DFT results

Ac(100)/Ca₂AsI(101̄4) junction
functional: r²SCAN+rVV10
remark: this method failed a lab check: work of separation
work of separation: 0.752 J/m^2